First-principles data

Zr5Sb3S (P6_3/mcm) | r2SCAN | highest phonon frequency ω_max: 408 cm-1 | mean vibrational frequency: 159 cm-1 | θD (from mean phonon frequency): 305 K | largest phonon DOS gap: 25 cm-1 | zero-point energy (ZPE): 29.6 meV per atom | isochoric specific heat capacity (298 K): 0.249 J g⁻¹ K⁻¹
orthorhombic PtSi (Pnma), dilute In solute | r2SCAN (remark: it replaces Si) | solution energy referenced to the solute chemical potential at saturation: 0.26 eV | volume change: 6.9 Å³ per solute atom
UNa3N3 (I4/mcm) | r2SCAN | modulus of rigidity: 56 GPa | Young's modulus E: 137 GPa
CuKC2 (P4/mmm) | PBEsol | lowest zone-centre optic mode frequency (negative when imaginary): 60.36 cm-1 | one-third of the trace of the high-frequency dielectric tensor: 3.979 | directionally averaged long-wavelength refractive index: 1.995
I41md NbAs(001) on Pnma Sb2S3(101) | r2SCAN+rVV10 | shortest interatomic distance across the interface: 2.34 angstrom
Ni4Y3P4 (Immm) | r2SCAN | occupation n_4d per Y atom: 2.3 | EF-referenced center of mass of the occupied Y 4d partial DOS: -3.15 eV | occupation n_3d per Ni atom: 8.9 | EF-referenced center of mass of the occupied Ni 3d partial DOS: -2.29 eV | occupation n_3p per P atom: 3.8 | EF-referenced center of mass of the occupied P 3p partial DOS: -4.54 eV
GaAuHf4C2 (P-6m2) | r2SCAN | electronic density of states N(EF) with SO coupling: 0.55 per eV per atom
Sr2YOsO6 (P21/c) | derived from displacements and Berry phases for the dielectric response (r2SCAN) | lowest polar transverse optical phonon frequency ωTO: 97 cm-1